Computed values

At the DFT-r2SCAN level, fluorite cadmium(II) fluoride shows a cell volume V of 156.4 Å³, a number of formula units Z of 4 and a volume per atom of 13.03 Å³.

At the DFT-PBEsol level, Y2ScInN4 (P4/mmm) shows a cell volume V of 105.7 Å³ and a number of atoms in the cell of 8.

According to DFT-r2SCAN, KTi6Ru6Al2Bi2 (Pmm2, no. 25) has a cell volume V (17 atoms) of 311.8 Å³.

According to r2SCAN+rVV10, CdGeMg2O4 (Pmm2) has a cell volume V (Z = 1) of 106.1 Å³.

At the r2SCAN+D3(BJ) level, Al2Ge4O11 (P-1, no. 2) shows a cell volume V (Z = 1) of 228.6 Å³ and a volume per atom of 13.45 Å³.

According to DFT-PBEsol, TiZn2 (Fd-3m, no. 227) has a cell volume V (24 atoms) of 346.7 Å³.

At the DFT-r2SCAN level, YCuAgIn (F-43m, no. 216) shows a cell volume V of 313.0 Å³, a number of formula units Z of 4 and a volume per atom of 19.56 Å³.

At the rVV10 level, Mg2CdZnSe4 (R3m, no. 160) shows a cell volume V (hexagonal axes) of 520.8 Å³, a number of formula units Z of 3 and a volume per atom of 21.70 Å³.

At the MEAM (force field) level, MnCoFe3Ni3 (I4mm) shows a cell volume V of 368.0 Å³ and a number of atoms in the cell of 32.

At the MACE-MPA-0 (machine-learned potential) level, Ta6WB7 (C2/m, no. 12) shows a cell volume V (28 atoms) of 335.2 Å³.

At the rVV10 level, BiAs5S2Te7 (Cm, no. 8) shows a cell volume V (30 atoms) of 871.7 Å³ and a volume per atom of 29.06 Å³.

According to PET-MAD-S 1.6 (machine-learned potential), ordered In0.5Al0.5As0.75P0.25 (R3m, no. 160) has a cell volume V (hexagonal axes) of 598.8 Å³ and a number of atoms in the cell of 24.

At the r2SCAN+rVV10 level, spinel Y2CdSe4 (Fd-3m) shows a cell volume V of 1594 Å³ and a number of atoms in the cell of 56.

At the r2SCAN+rVV10 level, Rb4U3PuTe8 (R-3m, no. 166) shows a cell volume V (hexagonal axes) of 1861 Å³, a number of atoms in the cell of 48 and a volume per atom of 38.78 Å³.

At the DFT-r2SCAN level, In3AlSbAs3 (Amm2) shows a cell volume V (16 atoms) of 457.8 Å³.

According to rigid-ion Morse (force field), CaSiO3 (P212121) (remark: doubtful: it relaxed to a cell whose proportions differ from the given one's by over 8%) has a cell volume V (20 atoms) of 267.5 Å³.

At the DFT-HSE06 level, MgNaAgSnS4 (I-4) shows a cell volume V of 401.6 Å³, a number of atoms in the cell of 16 and a volume per atom of 25.10 Å³.

According to DFT-PBEsol, Cu2HgGeS4 (Fmm2, no. 42) has a cell volume V of 624.2 Å³ and a number of formula units Z of 4.

At the MACE-MPA-0 (machine-learned potential) level, NpOs2 (Fd-3m) shows a cell volume V of 425.9 Å³ and a number of formula units Z of 8.

At the SevenNet-l3i5 (machine-learned potential) level, HfZr2GeO8 (Cmm2, no. 35) shows a cell volume V of 293.7 Å³, a number of formula units Z of 2 and a volume per atom of 12.24 Å³.

At the vdW-DF-C09 level, LiNbSe3 (R-3) shows a cell volume V (hexagonal axes, Z = 6) of 665.1 Å³.

At the DFT-PBEsol level, Y2CO (R-3m) shows a cell volume V (hexagonal axes) of 178.6 Å³ and a number of atoms in the cell of 12.

According to DFT-PBEsol, Y2Mo2C3 (C2/m, no. 12) has a cell volume V (14 atoms) of 202.2 Å³.

At the r2SCAN+rVV10 level, Dy2CdTe4 (Fd-3m, no. 227) shows a cell volume V of 1954 Å³ and a number of atoms in the cell of 56.